## Cd3BeTe4 [I-42m, tetragonal], Cd-site vacancy, site 2a at 0 0 0
r2SCAN+rVV10 with HSE06 band edges results
ε(−/2−) − E_v: 0.66 eV
E_c − ε(−/2−): 1.41 eV